Calculated properties

CuScBaTe3 (P2_1/m); r2SCAN meta-GGA; volume of the conventional unit cell: 370.5 Å³; number of formula units Z: 2
Ni4Cu5Sn3 (P3m1); MACE-MPA-0 (machine-learned potential); volume of the unit cell: 164.2 Å³; number of formula units Z: 1
Zn2TiSi (P4/mmm); HSEsol; unit cell volume: 55.15 Å³; number of formula units Z: 1
Pd2CaSi2 (I4/mmm); DFT (PBEsol); cell volume (10 atoms): 170.8 Å³
La2Mn3AuSi4 (P-4m2); SevenNet-0 (machine-learned potential); unit-cell volume (Z = 1): 178.9 Å³; volume per atom: 17.89 Å³
β-quartz GeO2; SevenNet-l3i5 (machine-learned potential); cell volume: 151.0 Å³; number of atoms in the cell: 9
GeSiO4 (P21); DFT (PBEsol); unit cell volume (12 atoms): 187.6 Å³
Mn5Ta4Zr (P4/mmm); r2SCAN meta-GGA; cell volume: 144.5 Å³; number of formula units Z: 1
ilmenite MnCoO3; MACE-MPA-0 (machine-learned potential) (remark: not the ground state); conventional cell volume (hexagonal axes): 311.1 Å³; number of formula units Z: 6; volume per atom: 10.37 Å³
SnCuSrO4 (I4mm); MACE-MPA-0 (machine-learned potential); volume of the conventional unit cell (14 atoms): 181.5 Å³
In3Se4 (C2/m); DFT (PBEsol); cell volume: 360.2 Å³; number of atoms in the cell: 14
anatase TiO2 (I41/amd); GFN1-xTB (tight binding); unit cell volume: 122.1 Å³; number of atoms in the cell: 12; volume per atom: 10.18 Å³
GaIn2P2As (Imm2); r2SCAN meta-GGA; volume of the conventional unit cell (12 atoms): 296.3 Å³
NbHf2VO8 (I-4); r2SCAN meta-GGA; volume of the unit cell: 257.4 Å³; number of formula units Z: 2
zircon-type ScAsO4 (I4_1/amd); r2SCAN meta-GGA; cell volume V (24 atoms): 276.7 Å³
Ga3P3H2 (R3m); PBE+D3(BJ); conventional cell volume (hexagonal axes): 413.9 Å³; number of formula units Z: 3
Ni2Pd (P6_3/mmc); SevenNet-l3i5 (machine-learned potential); conventional cell volume: 75.96 Å³; number of atoms in the cell: 6; volume per atom: 12.66 Å³
FeMg2SrH8 (P-3m1); DFT (PBE); cell volume: 114.9 Å³; number of atoms in the cell: 12
chalcopyrite GaAgS2; vdW-DF-cx; volume of the unit cell: 340.0 Å³; number of formula units Z: 4
C4H6Te4 (P2_1/c); r²SCAN+D3(BJ); unit cell volume (Z = 2): 423.7 Å³
Ni2Ge (P-62m); MACE-MPA-0 (machine-learned potential); cell volume (Z = 3): 107.4 Å³
WBiLiO6 (Imma); r2SCAN meta-GGA; volume of the unit cell: 570.2 Å³; number of atoms in the cell: 36; volume per atom: 15.84 Å³
InYO3 (R32); DFT (PBEsol); unit cell volume (hexagonal axes): 408.3 Å³; number of atoms in the cell: 30
TaVRu2Sb2 (Pm); r2SCAN meta-GGA; volume of the conventional unit cell (Z = 4): 450.5 Å³